Computed values

compound; symmetry; theory; result
Sc₃Ga₃Al; C2/m; DFT-r2SCAN; enthalpy of formation -0.63 eV per atom
MgZr2Al; P4/mmm; DFT-r2SCAN; "volume-normalised absorption cross-section of a small spherical particle in water over 400–700 nm 14 μm²/μm³; volume-normalised absorption cross-section of a small spherical particle in water over 700–1350 nm 5.0 μm²/μm³"